First-principles data

| crystal | symmetry | system | theory | remark | result |
|---|---|---|---|---|---|
| WNbS$_2$Te$_2$ | - | neutral tungsten-site vacancy in a sheet, simulation box of 36 atoms | HSE06 | - | density of states N(E) averaged over approximately E$_F$ ± 0.4 eV 0.276 states/eV per atom |
| CrGaAg$_2$F$_8$ | Cmmm | - | r2SCAN+U | - | Θ$_{CW}$ -0.15 K |
| VRh4Pt2 | C2/m | - | r²SCAN | - | elastic modulus c$_{46}$ -9.4 GPa |
| Sr2PtRhO6 | C2/m | - | r²SCAN | - | V$_{zz}$(Sr) 6.15 ×10²¹ V/m²; EFG asymmetry parameter η at the Sr site 1; abs(C$_Q$) for Sr 45.4 MHz; highest NQR transition frequency for Sr 6.91 MHz; V$_{zz}$(Rh) -12.8 ×10²¹ V/m²; EFG asymmetry parameter η at the Rh site 0.21 |
| Ga7AlP8 | F-43m | Ga vacancy, site 4a at 0 0 0 | r2SCAN with HSE06 band edges | further charges may be stable | number of unpaired electrons in the -1 charge state 2; number of unpaired electrons in the -2 charge state 1; number of unpaired electrons in the -3 charge state 0.00 |
| AlIr$_2$ZrSr | I$\bar{4}$m2 | - | r²SCAN | - | Sr 4d PDOS at E$_F$ (states/eV/Sr atom) 0.35; Zr 4d PDOS at E$_F$ (states/eV/Zr atom) 0.64; Ir 5d PDOS at E$_F$ (states/eV/Ir atom) 0.28; Al 3p PDOS at E$_F$ (states/eV/Al atom) 0.27 |
| CuTl$_2$I$_3$ | Pnnm | - | r2SCAN shifted to the HSE06 gap with spin–orbit coupling | - | refractive index along the a axis at 589 nm 2.80; refractive index n along [010] at λ = 589 nm 2.72; refractive index n$_c$ at 589 nm 2.71 |
| Rb2CaZnF6 | Fm-3m | - | HSE06+BSE | - | electron–hole binding energy of the lowest direct excitonic state 2.215 eV; n$_{BSE}$(589 nm) 1.542 |
| Ti$_4$ScN$_4$ | I4/m | - | PBEsol | - | V/N 10.7 Å3/atom |
| Sc2Zn16Ga | R3m | - | r²SCAN | - | ε″ (interband, 0.5 eV) 71; ε″ (interband, 0.75 eV) 65; ε″ (interband, 1 eV) 50; ε″ (interband, 1.25 eV) 34; ε″ (interband, 1.5 eV) 33; ε″ (interband, 2 eV) 30 |
| VCrLi$_2$O$_4$ | C2/m | - | r2SCAN+U | - | nearest-neighbour Cr–O distance 2.00 Å; nearest-neighbour V–O distance 2.01 Å; nearest-neighbour Li–O distance 2.07 Å |
| Au$_2$BaSiSe$_4$ | I222 | - | r2SCAN+rVV10 | - | average second-order on-site IFC of Ba atoms 44 N/m; average second-order on-site IFC of Au atoms 103 N/m; average second-order on-site IFC of Si atoms 234 N/m; average second-order on-site IFC of Se atoms 133 N/m |
| MoCdTlF$_7$ | Cmcm | - | r2SCAN+U | - | mean Bader basin volume V$_{Bader}$ of Tl 30.5 Å3; mean Bader basin volume V$_{Bader}$ of Cd 13.4 Å3; mean Bader basin volume V$_{Bader}$ of Mo 10.1 Å3; mean Bader basin volume V$_{Bader}$ of F 14.4 Å3 |
| ZnCu$_2$Sc$_3$N | Fd$\bar{3}$m | - | PBEsol | - | B$_0$ 124 GPa |
| Ge2WO5 | P21/c | - | r²SCAN | - | formation energy -1.74 eV atom⁻¹ |
| Ge$_{10}$SiC | Cm | pressurized to 1 GPa | HSE06 | - | calculated electronic band gap 0.00 eV |
| AgTiF$_6$ | P$\bar{1}$ | (001) in-plane biaxial strain of +1.5%, no out-of-plane cell relaxation | r²SCAN | - | lowest optical-branch frequency at the BZ center (negative for an imaginary mode) 83.88 1/cm |
| LaLuO$_3$–SrSnO$_3$ heterointerface on a (001) PbSnO$_3$ substrate | - | - | a dielectric-dependent hybrid with spin–orbit coupling | - | valence band offset (LaLuO$_3$ relative to SrSnO$_3$) 1.016 eV; calculated energy gap of LaLuO$_3$ 6.577 eV; calculated energy gap of SrSnO$_3$ 4.177 eV |
| AlInCu$_2$Ni$_2$Ti$_2$ | P$\bar{4}$m2 | - | r²SCAN | - | mean Bader basin volume V$_{Bader}$ of Ti 10.1 Å3; mean Bader basin volume V$_{Bader}$ of Ni 16.6 Å3; mean Bader basin volume V$_{Bader}$ of Cu 15.3 Å3; mean Bader basin volume V$_{Bader}$ of In 17.5 Å3; mean Bader basin volume V$_{Bader}$ of Al 7.6 Å3 |
| CrPaGe2O8 | I-4m2 | - | r2SCAN+U | - | V/N 12.1 Å3/atom |
| Pt$_2$VTi | I4/mmm | double counting: fixed, bands: r2scan, kelvin: 600 | r2SCAN+DMFT at 600 K with a fixed double counting | - | magnetic-ion character at the poorer band edge in DMFT, set to 0 if gapless or if a wide band determines the gap 0.00 % |
| CrCaSi$_4$O$_{10}$ | P4/ncc | (001)-oriented surface, terminated by half a plane of Ca over CrO$_4$, from the bulk band edges | r2SCAN+U | - | surface electron affinity 0.68 eV |
| YAsP4 | P21/m | at 300 K | r²SCAN | - | third-order anharmonic force in classically sampled thermal configurations as a percent of the harmonic force 16; four-phonon share of heat-carrying phonon scattering in per cent 4; wave-like tunneling share of κ$_L$ in percent 1 |
| MnSrRb$_2$Br$_6$ | Fm$\bar{3}$m | - | r2SCAN with spin–orbit coupling | - | MAE/V -0.0095 MJ/m³; MCA energy -0.021 meV per magnetic atom |
| CeLuO3 | Pnma | - | r2SCAN+U | - | energy above the convex hull 11 meV per atom; mass per unit volume 8.35 g/cc |
| NaTlZnF6 | P-31c | - | r2SCAN shifted to the HSE06 gap | - | RI (long-wavelength limit) 1.51; electronic dielectric constant 2.28; RI at 589 nm 1.53; Δn (long-wavelength limit) 0.051; Δn(589 nm) 0.054; Abbe no. 52 |
| CoZnF$_4$ | P2$_1$/c | - | r2SCAN+U | - | V$_{zz}$(Zn) 2.10 ×10²¹ V/m²; EFG asymmetry parameter η at the Zn site 0.24; abs(C$_Q$) for Zn 6.20 MHz; highest NQR transition frequency for Zn 1.84 MHz; V$_{zz}$(Co) -9.74 ×10²¹ V/m²; EFG asymmetry parameter η at the Co site 0.08 |
| Hg$_3$AuPt$_2$ | P4/mmm | pressurized to 3 GPa | PBEsol | - | lowest optical-branch frequency at the BZ center (negative for an imaginary mode) 33.98 1/cm |
| Pa2F9 | I-43m | - | r²SCAN | - | Pa 6d orbital occupancy per atom 1.2; barycentre of the filled part of the Pa 6d band referenced to the Fermi energy -7.34 eV; Pa 5f orbital occupancy per atom 1.4; barycentre of the filled part of the Pa 5f band referenced to the Fermi energy -4.12 eV; F 2p orbital occupancy per atom 5.4; barycentre of the filled part of the F 2p band referenced to the Fermi energy -6.02 eV |
| HgAg$_2$GeSeS$_3$ | Cm | (110)-oriented surface, terminated by half a plane of Hg over S, from the bulk band edges | HSE06 | - | surface ionisation energy 5.90 eV |
| InNa$_2$SbSe$_4$ | P2/m | - | r2SCAN+rVV10 | - | electron effective mass at 10° from the a axis 0.29 m_0; conduction-band effective mass along b 0.33 m_0; m$_e$* (10° from c*) 0.43 m_0 |
| BiIn$_4$Au$_5$ | P3m1 | - | PET-OMAD-S (machine-learned potential) | - | V/N 22.6 Å3/atom |